Calculated properties

Compound & Space group & Method & Enthalpy of formation [eV per atom] & experimental value \\
\hline
CuNi3La2P4 & P-4m2, #115 & DFT (r2SCAN) & -1.0 & - \\
alpha-manganese arsenide & P63/mmc, #194 & DFT-LDA & -0.2 & formation enthalpy = -13.7 kcal/mol (298 K) \\